Calculated properties

GGA-PBEsol gives trigonal MgCdZn4O6 in P3m1 a volume of the conventional unit cell (Z = 1) of 149.3 Å³.
GGA-PBEsol predicts that monoclinic ordered RbKAgAs0.5P0.5 in Pm has a volume of the conventional unit cell of 236.8 Å³ and a number of atoms in the cell of 8.
GGA-PBEsol gives PbGeSSe in R3m a unit cell volume (hexagonal axes) of 283.7 Å³ and a number of atoms in the cell of 12.
r2SCAN meta-GGA gives monoclinic ordered RbK0.5Na0.5CuAs in Pm a cell volume V (8 atoms) of 226.7 Å³ and a volume per atom of 28.33 Å³.
r2SCAN meta-GGA predicts that tetragonal chromium(II) oxide in P42/mmc (remark: not the ground state) has a unit cell volume of 46.42 Å³ and a number of formula units Z of 2.
PET-MAD-S 1.6 (machine-learned potential) gives Cs3AsS4 in I-43m a volume of the unit cell (Z = 2) of 588.5 Å³ and a volume per atom of 36.78 Å³.
GGA-PBE predicts that TaNbO5 in Pmn21 has a unit-cell volume of 199.1 Å³ and a number of formula units Z of 2.
GGA-PBE predicts that inverse spinel magnesium indium sulfide in Imma has a unit cell volume (Z = 4) of 639.2 Å³.
r2SCAN meta-GGA predicts that Cu3InSb2 in Cmcm has a cell volume (Z = 4) of 454.7 Å³.
r2SCAN+rVV10 gives MoCr4In in F-43m a volume of the unit cell of 319.3 Å³ and a number of atoms in the cell of 24.
HSE06 hybrid DFT gives Mo4AlPt3 in Amm2 a cell volume V of 239.3 Å³ and a number of formula units Z of 2.
r2SCAN meta-GGA gives tetragonal ReNi23Si8 in P4/mmm a volume of the unit cell of 339.5 Å³, a number of atoms in the cell of 32 and a volume per atom of 10.61 Å³.
r2SCAN meta-GGA predicts that orthorhombic MgPd6In5 in Cmmm has a unit cell volume (Z = 2) of 412.3 Å³.
HSE06+D3 predicts that C6H14Fe2N4O4S2 in P-1 has a volume of the unit cell of 347.6 Å³ and a number of formula units Z of 1.
r2SCAN+U gives orthorhombic Cs2MoO3 in Cmcm a conventional cell volume (24 atoms) of 491.5 Å³.
GGA-PBEsol predicts that trigonal Rb2CuSbCl6 in P-3m1 has a cell volume of 269.9 Å³ and a number of formula units Z of 1.
r2SCAN meta-GGA predicts that L12 TiPd3 has a volume of the unit cell (Z = 1) of 59.44 Å³.
HSE06 hybrid DFT gives Ga5P3AsSb in R3m a unit cell volume (hexagonal axes) of 674.7 Å³, a number of formula units Z of 3 and a volume per atom of 22.49 Å³.
r2SCAN meta-GGA predicts that tetragonal Ag2HgO4 in I41/a has a unit cell volume (Z = 4) of 359.0 Å³ and a volume per atom of 12.82 Å³.
GGA-PBE gives Pd in Fm-3m a unit cell volume (4 atoms) of 61.34 Å³ and a volume per atom of 15.33 Å³.
GGA-PBE gives tetragonal In2AlAs3 in I-4m2 a unit cell volume of 327.3 Å³ and a number of formula units Z of 2.
r2SCAN+rVV10 predicts that GeTe2 in I-42d has a volume of the unit cell of 406.3 Å³, a number of atoms in the cell of 12 and a volume per atom of 33.86 Å³.
r2SCAN+rVV10 predicts that orthorhombic Sn3Se2S in Immm has a conventional cell volume (Z = 2) of 310.9 Å³.
revTPSS predicts that hexagonal In2BP3O12 in P63/m has a unit cell volume of 465.1 Å³ and a number of formula units Z of 2.